Calculated properties

DFT (r2SCAN) run on In2GaAlN4 in P-42m, -3% equibiaxial strain in (001) finished: strain energy = 16.82 meV atom⁻¹, mean in-plane stress (negative in compression) = -6.939 GPa
GFN1-xTB (tight binding) run on SiN2 in Pa-3, [110] axis strained uniaxially by +1.5% finished: strain energy = 3.329 meV atom⁻¹, longitudinal stress in uniaxial tension (+) or compression (−) = 9.147 GPa
SevenNet-0 (machine-learned potential) run on CdMg7S6Se2 in P3m1, +3% biaxial strain in the (0001) plane, other dimensions held finished: strain energy = 15.40 meV atom⁻¹, mean in-plane stress (negative in compression) = 3.167 GPa
MACE-MPA-0 (machine-learned potential) run on SiO2 in Fd-3m, +1.5% uniaxial strain along [111] finished: strain energy = 2.534 meV atom⁻¹, longitudinal stress in uniaxial tension (+) or compression (−) = 3.152 GPa
DFT-PBEsol run on 6H-SiC, -0.5% equibiaxial strain in (10-10) finished: strain energy = 0.891 meV atom⁻¹, mean in-plane stress (negative in compression) = -2.783 GPa
SevenNet-l3i5 (machine-learned potential) run on Rb2TeO2F4 in I4/m, [001] axis strained uniaxially by -0.8% finished: strain energy = 0.075 meV atom⁻¹, longitudinal stress in uniaxial tension (+) or compression (−) = -0.138 GPa
DFT-PBEsol run on BaNb2O6 in Pmma, +2.4% equibiaxial strain in (001) finished: strain energy = 14.39 meV atom⁻¹, mean in-plane stress (negative in compression) = 6.693 GPa
DFT (r2SCAN) run on Sc2ZnGeN4 in I-4, +1.6% equibiaxial strain in (110) finished: strain energy = 4.981 meV atom⁻¹, mean in-plane stress (negative in compression) = 3.924 GPa
PET-OMat-S (machine-learned potential) run on Li2NaInCl6 in R3, -2.4% biaxial strain in the (10-10) plane, other dimensions held finished: strain energy = 4.765 meV atom⁻¹, mean in-plane stress (negative in compression) = -1.486 GPa
PET-MAD-S 1.6 (machine-learned potential) run on PdAuCu3 in C2/c, +3% shear strain between [010] and [100] finished: strain energy = 2.204 meV atom⁻¹, shear stress component = 1.791 GPa
MEAM (force field) run on CoNi5 in P4/mmm, uniaxial [110] strain of +1.6%, laterally clamped finished: strain energy = 2.330 meV atom⁻¹, longitudinal stress in uniaxial tension (+) or compression (−) = 4.204 GPa